Within DFT (r2SCAN), tetragonal CeFe2Si2 (I4/mmm) is found to have a cell volume of 164.5 Å³, a number of formula units Z of 2 and a volume per atom of 16.45 Å³.
Within PET-OMat-S (machine-learned potential), hexagonal La2AgNiSb2 (P-6m2) is found to have a unit cell volume of 153.2 Å³, a number of atoms in the cell of 6 and a volume per atom of 25.53 Å³.
orthorhombic strontium lutetium oxide (Cmcm) was studied in DFT (r2SCAN), where its unit-cell volume (Z = 4) equals 394.2 Å³.
Within DFT (r2SCAN), monoclinic In2GaAlP2As2 (C2) is found to have a unit cell volume of 385.6 Å³, a number of formula units Z of 2 and a volume per atom of 24.10 Å³.
Within DFT (r2SCAN), In3Ga3As2P4 (Pmm2) is found to have a unit cell volume of 285.0 Å³ and a number of formula units Z of 1.
rhombohedral Ga7PAs5Sb (R3m) was studied in DFT (LDA), where its unit cell volume (hexagonal axes) equals 950.4 Å³, its number of formula units Z equals 3 and its volume per atom equals 22.63 Å³.
Within DFT (r2SCAN), tetragonal Li5PTe (P4/mmm) is found to have a unit-cell volume of 120.0 Å³ and a number of atoms in the cell of 7.
Within rigid-ion Morse (force field), monoclinic Sn3SiO8 (C2/m) is found to have a unit cell volume of 263.8 Å³ and a number of atoms in the cell of 24.
tetragonal GdYCu2O2Te2 (P4mm) was studied in DFT (r2SCAN), where its unit cell volume (Z = 1) equals 150.2 Å³.
Sr7Cu24PtO32 (Cmm2) was studied in r²SCAN+U, where its unit cell volume (Z = 2) equals 1693 Å³ and its volume per atom equals 13.23 Å³.
rhombohedral Cs3Mo2I9 (R3m) was studied in r²SCAN+rVV10, where its cell volume (hexagonal axes) equals 1706 Å³, its number of atoms in the cell equals 42 and its volume per atom equals 40.62 Å³.
tetragonal MgMnNi4Au2N2 (I4/mmm) was studied in r²SCAN+rVV10 (remark: not the ground state), where its unit cell volume (Z = 2) equals 232.4 Å³.
monoclinic MgCd4S3Se2 (C2/m) was studied in PET-OMat-S (machine-learned potential), where its unit-cell volume equals 428.8 Å³ and its number of formula units Z equals 2.
Within DFT (r2SCAN), BeZr6Cl12 (R-3) is found to have a unit cell volume (hexagonal axes, 57 atoms) of 1367 Å³.
Within r²SCAN+rVV10, monoclinic NaGaI3Br (P2_1/c) is found to have a cell volume (Z = 4) of 882.7 Å³.
Within CHGNet 0.3.0 (machine-learned potential), rhombohedral La2FeZnO6 (R-3) is found to have a unit-cell volume (hexagonal axes) of 371.9 Å³ and a number of formula units Z of 3.
Within DFT-PBE, Sr2ScNbO6 (P4/mmm) is found to have a unit cell volume of 135.9 Å³ and a number of formula units Z of 1.
Within revTPSS, tetragonal MgPtGa (I4mm) is found to have a unit-cell volume (6 atoms) of 93.86 Å³.
β-iron(II) selenide (P4/nmm) was studied in vdW-DF2, where its volume of the conventional unit cell (4 atoms) equals 89.52 Å³ and its volume per atom equals 22.38 Å³.
Within r²SCAN+rVV10, trigonal Ga3B3N5P (P3m1) is found to have a cell volume V of 117.8 Å³ and a number of atoms in the cell of 12.
orthorhombic NiIn3 (Cmcm) was studied in DFT (r2SCAN), where its unit-cell volume equals 320.6 Å³ and its number of atoms in the cell equals 16.
Within DFT (r2SCAN), cubic titanium monophosphide (Fm-3m) is found to have a unit-cell volume of 123.8 Å³ and a number of atoms in the cell of 8.
Within DFT (r2SCAN), NaPd2H2 (I4/mmm) is found to have a cell volume V (Z = 2) of 137.5 Å³ and a volume per atom of 13.75 Å³.
Within mBEEF, cubic Pt7In (Fm-3m) is found to have a conventional cell volume of 483.3 Å³ and a number of formula units Z of 4.
NiSb2O6 (P42/mnm) was studied in r²SCAN+U, where its unit cell volume (Z = 2) equals 201.1 Å³ and its volume per atom equals 11.17 Å³.
orthorhombic Zr5ScGaTe2 (Amm2) was studied in PET-OMat-S (machine-learned potential), where its volume of the conventional unit cell (Z = 2) equals 394.6 Å³.
orthorhombic lutetium tantalate (Cmmm) was studied in WC, where its conventional cell volume (12 atoms) equals 152.6 Å³.
Within PET-OMAD-S (machine-learned potential), TlIO3 (R3m) is found to have a unit-cell volume (hexagonal axes) of 261.8 Å³, a number of formula units Z of 3 and a volume per atom of 17.45 Å³.
Within BLYP, cubic LiZrPtGa (F-43m) is found to have a cell volume V (16 atoms) of 267.4 Å³ and a volume per atom of 16.71 Å³.
Within hybrid DFT (HSE06), tetragonal MnNiSi4 (P4/mmm) is found to have a conventional cell volume of 75.91 Å³, a number of formula units Z of 1 and a volume per atom of 12.65 Å³.
tetragonal YAuBi2 (P4/nmm) was studied in DFT-PBEsol, where its cell volume equals 201.8 Å³ and its number of atoms in the cell equals 8.
tetragonal Sn3Ge2Si (I-4m2) was studied in HISS, where its volume of the unit cell equals 331.4 Å³, its number of formula units Z equals 2 and its volume per atom equals 27.62 Å³.